Q: What does LAK give for AlGeO₃ in P3̄1m?
A: The unit cell volume is 119.3 Å³, the number of atoms in the cell is 10 and the volume per atom is 11.93 Å³.

Task: estimate the MACE-MPA-0 (machine-learned potential) result for ZnMnTe₂ in P3̄m1.
Answer: unit cell volume 98.19 Å³ and number of formula units Z 1

Q: What does vdW-DF give for ZnGeAs₂ in P4̄m2?
A: The unit cell volume (Z = 1) is 102.4 Å³.

Task: estimate the PBE result for Mn₂BiScO₆ in R3.
Answer: unit cell volume (hexagonal axes) 356.5 Å³ and number of formula units Z 3

Q: What does LDA give for Nb3MoRu2 in P4/mmm?
A: The unit cell volume is 92.34 Å³ and the number of formula units Z is 1.

Task: estimate the r2SCAN+rVV10 result for KCs₃Cl₄ in Cmmm.
Answer: unit cell volume 619.7 Å³ and number of formula units Z 2

Task: estimate the r²SCAN result for Al₈Mn₄U in I4/mmm (remark: doubtful).
Answer: unit cell volume 404.8 Å³ and number of atoms in the cell 26

Task: estimate the r²SCAN result for Ni₂V₄N in Fd3̄m.
Answer: unit cell volume 1253 Å³ and number of formula units Z 16

Q: What does PBEsol give for ZnCuTi₂ in Cmmm?
A: The unit cell volume is 115.9 Å³, the number of atoms in the cell is 8 and the volume per atom is 14.48 Å³.

Q: What does PET-OMAD-S (machine-learned potential) give for CsRb3Sr4Sb4 in I4mm?
A: The unit cell volume (24 atoms) is 1073 Å³.

Task: estimate the r²SCAN result for Ga₄SrO₇ in P6₃/m.
Answer: unit cell volume 297.6 Å³, number of formula units Z 2 and volume per atom 12.40 Å³

Task: estimate the PET-OMat-S (machine-learned potential) result for Pt₃NiGe₂Si₂ in Pm.
Answer: unit cell volume (Z = 1) 122.6 Å³

Task: estimate the PBE result for VO₂ in Fm3̄m.
Answer: unit cell volume 107.0 Å³ and number of atoms in the cell 12

Q: What does r²SCAN give for Ga₈Pt₂Co₃ in Cmmm?
A: The unit cell volume is 387.1 Å³ and the number of formula units Z is 2.

Task: estimate the PBE+D3(BJ) result for AlB₆N₆As in Fmm2.
Answer: unit cell volume (56 atoms) 602.8 Å³

Q: What does PET-OMat-S (machine-learned potential) give for Rh₂Ru₂Mn₂SiGe in P4̄m2?
A: The unit cell volume is 107.8 Å³ and the number of atoms in the cell is 8.

Q: What does PBE give for PbSO₃ in P2₁/m?
A: The unit cell volume is 154.3 Å³ and the number of formula units Z is 2.

Task: estimate the PBEsol result for Al4GeO8 in C2/m.
Answer: unit cell volume (Z = 2) 259.2 Å³

Q: What does r²SCAN give for Ti₅CrN₆ in C2/m?
A: The unit cell volume (Z = 2) is 225.4 Å³.

Task: estimate the r²SCAN result for Pb4S2SeTe in P4mm.
Answer: unit cell volume (8 atoms) 239.7 Å³

Task: estimate the PBEsol result for Ga5AlP3N3 in Cm.
Answer: unit cell volume 362.2 Å³ and number of formula units Z 2

Task: estimate the r²SCAN result for Cu₄S₃ in R3̄m.
Answer: unit cell volume (hexagonal axes, 42 atoms) 666.5 Å³

Task: estimate the r2SCAN+rVV10 result for NdCsTe₂ in R3̄m.
Answer: unit cell volume (hexagonal axes) 493.3 Å³, number of atoms in the cell 12 and volume per atom 41.11 Å³

Q: What does r²SCAN give for wurtzite CdS in P6₃mc?
A: The unit cell volume (4 atoms) is 101.6 Å³.